When amorphous cobalt-iron-scandium-boron (55 at.% Co, 18 at.% Fe, 5 at.% Sc and 22 at.% B) is calculated with r²SCAN (remark: a learned potential made the glass; this method failed its lab check), the vibrational thermal conductivity at 300 K is 0.87 W/(m K).

When Ca1 Cs2 I4 (100) (I4/mmm) (6.0 Å thick) is calculated with HISS, the surface ionization energy is 6.69 eV.